Calculated properties

Compound	Space group	Method	Result
CsK2(CO3)2	C2/m	r2SCAN meta-GGA	electrons per atom (filled shells, O 2p) 4.7; band centre from the Fermi level (filled shells, O 2p) -3.16 eV
Fe4NiPt4	I4/mmm	r2SCAN meta-GGA	electrons per atom (filled shells, Fe 3d) 6.6; band centre from the Fermi level (filled shells, Fe 3d) -3.42 eV; electrons per atom (filled shells, Ni 3d) 8.8; band centre from the Fermi level (filled shells, Ni 3d) -2.17 eV; electrons per atom (filled shells, Pt 5d) 9.0; band centre from the Fermi level (filled shells, Pt 5d) -3.90 eV